Y2ON (C2/c); r²SCAN; interband ε2 at 3 eV 0.35; interband ε2 at 5 eV 2.8